Computed values

Q: What does r2SCAN+rVV10 give for tetragonal Tl₄InCl₅ (space group I4)?
A: The Tl 6s orbital occupancy per atom is 1.9, the centroid of the occupied Tl 6s PDOS (E_VBM = 0) is -3.76 eV, the Tl 6p orbital occupancy per atom is 0.8, the In 5s orbital occupancy per atom is 1.7, the centroid of the occupied In 5s PDOS (E_VBM = 0) is -2.21 eV and the In 5p orbital occupancy per atom is 1.0.

Q: What does r²SCAN give for monoclinic RbSr₂NpO₆ (space group P2₁/c)?
A: The Rb 4p orbital occupancy per atom is 6.0, the centroid of the occupied Rb 4p PDOS (E_VBM = 0) is -9.41 eV, the Np 6d orbital occupancy per atom is 1.8, the centroid of the occupied Np 6d PDOS (E_VBM = 0) is -2.97 eV, the Np 5f orbital occupancy per atom is 3.5 and the centroid of the occupied Np 5f PDOS (E_VBM = 0) is -1.83 eV.

Q: What does r2SCAN+rVV10 give for monoclinic C₈H₈N₄O₂S (space group Cc)?
A: The N 2p orbital occupancy per atom is 3.3, the centroid of the occupied N 2p PDOS (E_VBM = 0) is -4.54 eV, the S 3p orbital occupancy per atom is 1.7 and the centroid of the occupied S 3p PDOS (E_VBM = 0) is -6.70 eV.

Task: estimate the r2SCAN+rVV10 result for triclinic C₁₂H₁₈Cl₂N₂PdS (space group P1̄).
Answer: N 2p orbital occupancy per atom 3.5, centroid of the occupied N 2p PDOS (E_VBM = 0) -4.68 eV, H 1s orbital occupancy per atom 0.7, centroid of the occupied H 1s PDOS (E_VBM = 0) -5.43 eV, Pd 4d orbital occupancy per atom 8.8 and centroid of the occupied Pd 4d PDOS (E_VBM = 0) -1.57 eV

Task: estimate the r2SCAN+rVV10 result for cubic AgBi₂S₄ (space group Fd3̄m).
Answer: Ag 4d orbital occupancy per atom 9.7, centroid of the occupied Ag 4d PDOS (E_F = 0) -3.43 eV, Bi 6s orbital occupancy per atom 1.9, centroid of the occupied Bi 6s PDOS (E_F = 0) -10.06 eV, Bi 6p orbital occupancy per atom 2.2 and S 3p orbital occupancy per atom 4.7

Task: estimate the r²SCAN result for monoclinic Sc₄GeSe₂S (space group P2/m).
Answer: Se 4p orbital occupancy per atom 4.8, centroid of the occupied Se 4p PDOS (E_F = 0) -4.81 eV, S 3p orbital occupancy per atom 4.8 and centroid of the occupied S 3p PDOS (E_F = 0) -5.47 eV

Q: What does r2SCAN+U give for A-site-ordered perovskite SmCu₃Mn₄O₁₂?
A: The Sm 5d orbital occupancy per atom is 1.2, the centroid of the occupied Sm 5d PDOS (E_F = 0) is -4.33 eV, the Cu 3d orbital occupancy per atom is 9.2, the centroid of the occupied Cu 3d PDOS (E_F = 0) is -4.23 eV, the Mn 3d orbital occupancy per atom is 4.8 and the centroid of the occupied Mn 3d PDOS (E_F = 0) is -4.98 eV.

Q: What does r²SCAN give for tetragonal La₂In₃ (space group P4/mbm)?
A: The La 5d orbital occupancy per atom is 2.0, the centroid of the occupied La 5d PDOS (E_F = 0) is -1.53 eV, the La 4f orbital occupancy per atom is 0.1, the centroid of the occupied La 4f PDOS (E_F = 0) is -0.99 eV, the In 5s orbital occupancy per atom is 1.1 and the centroid of the occupied In 5s PDOS (E_F = 0) is -5.47 eV.

Task: estimate the r²SCAN result for tetragonal Ba₂AuGa₄Ge₃ (space group P4̄m2).
Answer: Ga 4p orbital occupancy per atom 2.2, centroid of the occupied Ga 4p PDOS (E_F = 0) -3.81 eV, Ge 4s orbital occupancy per atom 1.4, centroid of the occupied Ge 4s PDOS (E_F = 0) -8.60 eV, Ge 4p orbital occupancy per atom 3.0 and centroid of the occupied Ge 4p PDOS (E_F = 0) -3.37 eV

Q: What does r²SCAN give for orthorhombic DyPdGa (space group Pnma)?
A: The Dy 5d orbital occupancy per atom is 2.0, the centroid of the occupied Dy 5d PDOS (E_F = 0) is -2.53 eV, the Pd 4d orbital occupancy per atom is 9.2, the centroid of the occupied Pd 4d PDOS (E_F = 0) is -3.60 eV, the Ga 4s orbital occupancy per atom is 1.2 and the centroid of the occupied Ga 4s PDOS (E_F = 0) is -6.64 eV.

Task: estimate the r2SCAN+rVV10 result for AlSiSe (space group R-3m).
Answer: Al 3p orbital occupancy per atom 1.7, Si 3p orbital occupancy per atom 2.9, centroid of the occupied Si 3p PDOS (E_VBM = 0) -3.05 eV, Se 4p orbital occupancy per atom 4.6 and centroid of the occupied Se 4p PDOS (E_VBM = 0) -3.74 eV

Task: estimate the r²SCAN result for rhombohedral ScNi₁₂B₆ (space group R3̄m).
Answer: Sc 3d orbital occupancy per atom 1.7, centroid of the occupied Sc 3d PDOS (E_F = 0) -2.44 eV, Ni 3d orbital occupancy per atom 8.8, centroid of the occupied Ni 3d PDOS (E_F = 0) -2.54 eV, B 2p orbital occupancy per atom 2.7 and centroid of the occupied B 2p PDOS (E_F = 0) -4.77 eV

Q: What does r²SCAN give for tetragonal Ba₂Pd₄GeSb₃ (space group P4̄m2)?
A: The Ba 5p orbital occupancy per atom is 6.0, the centroid of the occupied Ba 5p PDOS (E_F = 0) is -13.34 eV, the Pd 4d orbital occupancy per atom is 9.4, the centroid of the occupied Pd 4d PDOS (E_F = 0) is -3.14 eV, the Ge 4s orbital occupancy per atom is 1.7 and the centroid of the occupied Ge 4s PDOS (E_F = 0) is -8.01 eV.

Q: What does r2SCAN+U give for BiFe(SeO3)3 (space group P212121)?
A: The Bi 6s orbital occupancy per atom is 1.8, the centroid of the occupied Bi 6s PDOS (E_VBM = 0) is -8.08 eV, the Bi 6p orbital occupancy per atom is 1.3, the centroid of the occupied Bi 6p PDOS (E_VBM = 0) is -3.74 eV, the Fe 3d orbital occupancy per atom is 5.6 and the centroid of the occupied Fe 3d PDOS (E_VBM = 0) is -5.68 eV.

Q: What does r²SCAN give for rhombohedral BaMgPd₂ (space group R3̄m)?
A: The Ba 5p orbital occupancy per atom is 6.0, the centroid of the occupied Ba 5p PDOS (E_F = 0) is -13.71 eV, the Pd 4d orbital occupancy per atom is 9.7 and the centroid of the occupied Pd 4d PDOS (E_F = 0) is -2.62 eV.

Task: estimate the r²SCAN result for monoclinic Yb₂RhRuO₆ (space group C2/m).
Answer: Ru 4d orbital occupancy per atom 6.1, centroid of the occupied Ru 4d PDOS (E_F = 0) -3.70 eV, O 2p orbital occupancy per atom 4.9 and centroid of the occupied O 2p PDOS (E_F = 0) -4.84 eV

Task: estimate the r2SCAN+U result for monoclinic CuPtF₆ (space group Cc).
Answer: Cu 3d orbital occupancy per atom 9.1, centroid of the occupied Cu 3d PDOS (E_VBM = 0) -3.47 eV, Pt 5d orbital occupancy per atom 7.4, centroid of the occupied Pt 5d PDOS (E_VBM = 0) -3.22 eV, F 2p orbital occupancy per atom 5.6 and centroid of the occupied F 2p PDOS (E_VBM = 0) -3.70 eV

Task: estimate the r2SCAN+U result for rhombohedral Na₂Co₃Cl₈ (space group R3̄m).
Answer: Co 3d orbital occupancy per atom 7.2, centroid of the occupied Co 3d PDOS (E_VBM = 0) -2.86 eV, Cl 3p orbital occupancy per atom 5.6 and centroid of the occupied Cl 3p PDOS (E_VBM = 0) -1.90 eV

Task: estimate the r2SCAN+U result for monoclinic Sr₃LaCo₂Ta₂O₁₂ (space group Pm).
Answer: La 5d orbital occupancy per atom 1.1, centroid of the occupied La 5d PDOS (E_VBM = 0) -3.60 eV, La 4f orbital occupancy per atom 0.2, centroid of the occupied La 4f PDOS (E_VBM = 0) -2.62 eV, Co 3d orbital occupancy per atom 7.0 and centroid of the occupied Co 3d PDOS (E_VBM = 0) -3.90 eV

Task: estimate the r²SCAN result for cubic AgAu₄Bi (space group F4̄3m).
Answer: Bi 6p orbital occupancy per atom 3.3 and centroid of the occupied Bi 6p PDOS (E_F = 0) -3.16 eV

Q: What does r2SCAN+rVV10 give for monoclinic Tl₂AgPaS₄ (space group P2/m)?
A: The Tl 6s orbital occupancy per atom is 1.8, the centroid of the occupied Tl 6s PDOS (E_VBM = 0) is -4.70 eV, the Tl 6p orbital occupancy per atom is 1.0, the Ag 4d orbital occupancy per atom is 9.8, the centroid of the occupied Ag 4d PDOS (E_VBM = 0) is -3.28 eV and the Pa 6d orbital occupancy per atom is 2.7.

Task: estimate the r²SCAN result for orthorhombic Y₃Co₂Ge₃ (space group Cmcm).
Answer: Y 4d orbital occupancy per atom 2.1, centroid of the occupied Y 4d PDOS (E_F = 0) -2.33 eV, Co 3d orbital occupancy per atom 7.9, centroid of the occupied Co 3d PDOS (E_F = 0) -1.93 eV, Ge 4s orbital occupancy per atom 1.4 and centroid of the occupied Ge 4s PDOS (E_F = 0) -8.87 eV

Q: What does r²SCAN give for triclinic Au₅Al₂Sn₂ (space group P1̄)?
A: The Sn 5p orbital occupancy per atom is 2.6 and the centroid of the occupied Sn 5p PDOS (E_F = 0) is -3.57 eV.

Q: What does r2SCAN+rVV10 give for tetragonal BaSr₂Eu₂Cl₁₀ (space group I4/mmm)?
A: The Ba 5p orbital occupancy per atom is 5.7, the centroid of the occupied Ba 5p PDOS (E_VBM = 0) is -14.35 eV, the Eu 5d orbital occupancy per atom is 0.8, the centroid of the occupied Eu 5d PDOS (E_VBM = 0) is -5.76 eV, the Eu 4f orbital occupancy per atom is 7.0 and the centroid of the occupied Eu 4f PDOS (E_VBM = 0) is -0.11 eV.

Task: estimate the r²SCAN result for monoclinic Ni₅Sn₃ (space group C2/c).
Answer: Ni 3d orbital occupancy per atom 9.0, centroid of the occupied Ni 3d PDOS (E_F = 0) -1.92 eV, Sn 5s orbital occupancy per atom 1.4, centroid of the occupied Sn 5s PDOS (E_F = 0) -8.29 eV, Sn 5p orbital occupancy per atom 2.9 and centroid of the occupied Sn 5p PDOS (E_F = 0) -4.08 eV

Task: estimate the r2SCAN+U result for trigonal Ba₃PbFe₂O₉ (space group P3̄m1).
Answer: Fe 3d orbital occupancy per atom 5.6, centroid of the occupied Fe 3d PDOS (E_F = 0) -5.77 eV, O 2p orbital occupancy per atom 5.1 and centroid of the occupied O 2p PDOS (E_F = 0) -1.99 eV

Q: What does r²SCAN give for orthorhombic Ag₈BSe₆ (space group Pmn2₁)?
A: The Ag 4d orbital occupancy per atom is 9.8, the centroid of the occupied Ag 4d PDOS (E_F = 0) is -3.72 eV, the B 2p orbital occupancy per atom is 2.3, the Se 4p orbital occupancy per atom is 4.7 and the centroid of the occupied Se 4p PDOS (E_F = 0) is -2.97 eV.

Task: estimate the r²SCAN result for NbCoIrZn (space group F-43m).
Answer: Zn 3d orbital occupancy per atom 9.9 and centroid of the occupied Zn 3d PDOS (E_F = 0) -7.31 eV

Task: estimate the r²SCAN result for monoclinic Zr₃Ag₂In₄ (space group C2/m).
Answer: In 5p orbital occupancy per atom 2.4 and centroid of the occupied In 5p PDOS (E_F = 0) -2.92 eV

Q: What does r²SCAN give for orthorhombic La₂NiIrZn₄ (space group Amm2)?
A: The La 5d orbital occupancy per atom is 2.7, the centroid of the occupied La 5d PDOS (E_F = 0) is -2.53 eV, the La 4f orbital occupancy per atom is 0.2, the centroid of the occupied La 4f PDOS (E_F = 0) is -1.60 eV, the Ni 3d orbital occupancy per atom is 9.0 and the centroid of the occupied Ni 3d PDOS (E_F = 0) is -1.79 eV.

Q: What does r2SCAN+rVV10 give for RbLiTeI6 (space group P312)?
A: The Rb 4p orbital occupancy per atom is 6.0, the centroid of the occupied Rb 4p PDOS (E_VBM = 0) is -9.79 eV, the Te 5s orbital occupancy per atom is 2.0, the centroid of the occupied Te 5s PDOS (E_VBM = 0) is -11.18 eV, the Te 5p orbital occupancy per atom is 3.2 and the I 5p orbital occupancy per atom is 5.4.

Task: estimate the r2SCAN+U result for rhombohedral Rb₄NaCe₃O₈ (space group R3̄m).
Answer: Rb 4p orbital occupancy per atom 5.9, centroid of the occupied Rb 4p PDOS (E_F = 0) -12.44 eV, Ce 5d orbital occupancy per atom 1.4, centroid of the occupied Ce 5d PDOS (E_F = 0) -4.06 eV, Ce 4f orbital occupancy per atom 0.9 and centroid of the occupied Ce 4f PDOS (E_F = 0) -2.00 eV